Computed values

## tetragonal VNi₆Ge (P4/mmm)
r2SCAN results
density: 9.02 g/cm³
E_hull (compound itself excluded from the hull): 12 meV/atom
cohesive energy of the solid: 4.78 eV atom⁻¹
density of states at the Fermi energy: 0.65 per eV per atom

## rhombohedral Ba₄MnTi₃(BO₃)₈ (R3̄c)
r²SCAN+rVV10 results
density: 4.29 g/cm³
E_hull (compound itself excluded from the hull): 21 meV/atom
cohesive energy of the solid: 6.63 eV atom⁻¹

## tetragonal Pd₅Sn₂ (P4/mmm)
r2SCAN results
density: 10.55 g/cm³
E_hull (compound itself excluded from the hull): 26 meV/atom
cohesive energy of the solid: 4.35 eV atom⁻¹
density of states at the Fermi energy: 0.20 per eV per atom

## monoclinic AlInGa₂N₃As (Cm)
HSE06 results
density: 5.733 g/cm³
average nearest-neighbour interatomic distance: 2.017 angstrom
unit cell dimension a: 6.961 angstrom
b-axis length: 6.980 angstrom
c-axis length: 5.789 angstrom
∠(a, c) of the conventional cell: 124.9 deg

## Cd3TeS2 (Cmc21)
r²SCAN+rVV10 results
density: 5.25 g/cm³
E_hull (compound itself excluded from the hull): 14 meV/atom
cohesive energy of the solid: 2.79 eV atom⁻¹

## NiPd2Te2 (P21/m)
r2SCAN results
density: 9.29 g/cm³
E_hull (compound itself excluded from the hull): 43 meV/atom
cohesive energy of the solid: 3.75 eV atom⁻¹
density of states at the Fermi energy: 0.54 per eV per atom

## orthorhombic La₃Pd₄P₄ (Immm)
r2SCAN results
density: 7.45 g/cm³
E_hull (compound itself excluded from the hull): 40 meV/atom
cohesive energy of the solid: 5.06 eV atom⁻¹
density of states at the Fermi energy: 0.34 per eV per atom

## ilmenite-type calcium stannate
r2SCAN results
density: 5.14 g/cm³
E_hull (compound itself excluded from the hull): 13 meV/atom
cohesive energy of the solid: 5.26 eV atom⁻¹
experiment: CaSnO3 (perovskite type, Pnma): density 5.572 g/cm³ (X-ray cell volume)